DFT results

r²SCAN gives Co3GeSe5 (P2/m) a cell volume V of 300.2 Å³, a number of atoms in the cell of 18 and a volume per atom of 16.68 Å³. r²SCAN gives Cu2V3W5 (P4/nmm) a unit cell volume of 1138 Å³ and a number of atoms in the cell of 80.